First-principles data

AgCu8 [P-31m] was studied in r2SCAN, where its unit-cell volume equals 109.5 Å³ and its number of atoms in the cell equals 9.